First-principles data

With DFT (r2SCAN), we obtain for Pt₂RuLa₅ (space group C2/m) a unit cell volume (16 atoms) of 519.8 Å³. With DFT (r2SCAN), we obtain for Cu2MnGeTe4 (space group I-42m) a volume of the conventional unit cell of 446.1 Å³, a number of atoms in the cell of 16 and a volume per atom of 27.88 Å³. With r2SCAN+D3(BJ)-ATM, we obtain for MgBa₂O₂Cl₂ (space group C2/m) a unit cell volume of 313.2 Å³ and a number of formula units Z of 2. Calculations on CuHg3AlO5 (space group P21) with r2SCAN+rVV10 yield a volume of the unit cell (80 atoms) of 1156 Å³. Calculations on Ca2FeN2 (space group C2/m) with DFT (PBEsol) (remark: not the ground state) yield a unit cell volume of 294.8 Å³ and a number of atoms in the cell of 20. With DFT (PBEsol), we obtain for TiHfSiGeO₈ (space group I-4m2) a unit-cell volume of 254.5 Å³ and a number of formula units Z of 2. Calculations on Rb₂N₂O₃Se₃ (space group Pm) with DFT (PBEsol) yield a cell volume (Z = 1) of 255.2 Å³. With DFT (r2SCAN), we obtain for Ce3Ni2Sn7 (space group Cmmm) a conventional cell volume (24 atoms) of 579.6 Å³.